First-principles data

Sc4AgZn5 [P4/mmm] by MACE-MPA-0 (machine-learned potential) → volume of the conventional unit cell 181.1 Å³, number of atoms in the cell 10
CdCuZn₂ [P4/mmm] by DFT (r2SCAN) → unit cell volume (Z = 1) 59.75 Å³, volume per atom 14.94 Å³
AlSb [P4₂/mnm] by DFT (LDA) → cell volume 242.3 Å³, number of formula units Z 4
BaCF [C2/m] by N12 → volume of the conventional unit cell (12 atoms) 251.9 Å³
CsPbInCl6 [P312] by DFT-PBEsol → unit cell volume 325.5 Å³, number of atoms in the cell 9
RbLaTeBr₂ [Cmcm] by r2SCAN+rVV10 → volume of the unit cell (Z = 4) 788.2 Å³
full-Heusler NbFe₂Al by DFT-PBE → conventional cell volume (16 atoms) 206.1 Å³, volume per atom 12.88 Å³
BaSnSiS₄ [P2₁] by r2SCAN+rVV10 → unit cell volume 353.1 Å³, number of atoms in the cell 14, volume per atom 25.22 Å³
CsKMoO₄ [P2₁/m] by DFT (r2SCAN) → cell volume (Z = 2) 320.5 Å³
Ni₃SnN [Pm3̄m] by DFT (r2SCAN) → unit cell volume 57.80 Å³, number of formula units Z 1
Ba₃MoO₆ [R3̄] by DFT-PBEsol → unit cell volume (hexagonal axes, Z = 6) 1076 Å³
Co₂NiAgAl₄ [Pmm2] by HISS (remark: doubtful) → cell volume 103.7 Å³, number of atoms in the cell 8, volume per atom 12.97 Å³
beta-Sn [I4₁/amd] by SG4 → unit-cell volume 106.3 Å³, number of atoms in the cell 4, volume per atom 26.57 Å³
Dy₅ZrS₈ [Immm] by DFT-PBEsol → cell volume (Z = 2) 629.7 Å³, volume per atom 22.49 Å³
KZn₄SbO₃ [P6̄m2] by DFT-PBE → conventional cell volume 167.3 Å³, number of formula units Z 1
CaZn₂O₃ [P3m1] by DFT (r2SCAN) → unit cell volume (72 atoms) 899.3 Å³
Ti2HgH [P4/nmm] by DFT (r2SCAN) → conventional cell volume (8 atoms) 115.3 Å³
fcc Ti by DFT-PBE → unit cell volume (4 atoms) 69.55 Å³
ZnSn₅(PO₄)₆ [R3] by DFT (r2SCAN) → cell volume (hexagonal axes, Z = 3) 1440 Å³
Li2Ti3O6 [Fdd2] by r2SCAN+U → cell volume (Z = 8) 871.2 Å³, volume per atom 9.900 Å³
TiIrAl₃ [P3m1] by PET-MAD-S 1.6 (machine-learned potential) → volume of the unit cell (5 atoms) 85.39 Å³
bcc W by hybrid DFT (HSE06) → unit cell volume (2 atoms) 31.65 Å³
KScTe₂ [P6₃/mmc] by DFT (r2SCAN) → unit cell volume (Z = 2) 261.9 Å³
CdAs2 [I4122] by DFT-PBEsol → volume of the conventional unit cell (12 atoms) 294.8 Å³
As₂S₃ [C2] by r2SCAN+D4 → conventional cell volume 488.6 Å³, number of formula units Z 4
Y4As2Se3 [P-6m2] by DFT-PBE → unit-cell volume (Z = 1) 251.8 Å³
TiRh2Zn [Fm-3m] by PET-OMAD-S (machine-learned potential) → volume of the conventional unit cell (16 atoms) 217.4 Å³
Mo₂TeSe [P3m1] by optB88-vdW → unit cell volume 248.5 Å³, number of formula units Z 3
Al₄PAs₃ [Amm2] by DFT (LDA) → cell volume V 352.7 Å³, number of formula units Z 2, volume per atom 22.04 Å³
YSc2Ti3B12 [P6mm] by DFT (r2SCAN) → unit-cell volume (18 atoms) 171.7 Å³
Ca3InO [Pm-3m] by SOGGA11 → volume of the conventional unit cell 125.7 Å³, number of formula units Z 1
W₇Te₁₂S₁₄ [P3] by r2SCAN+rVV10 → unit cell volume 833.6 Å³, number of formula units Z 1